Computed values

According to PBEsol, tetragonal Al₅NbTi₂ in P4/mmm has a lowest zone-centre optic mode frequency (negative when imaginary) of 132.0 cm-1, an e-ph resistivity at 300 K (I ∥ ab) of 18.53 micro-ohm cm, a ρ_ph(300 K) along c of 31.05 micro-ohm cm and an electron mean free path (EMFP) at 300 K of 9.159 nm.
According to PET-OMat-S (machine-learned potential), monoclinic GeSi₇ in Pm (applied [010]–[100] shear of +3%) has a lowest zone-centre optic mode frequency (negative when imaginary) of 86.06 cm-1.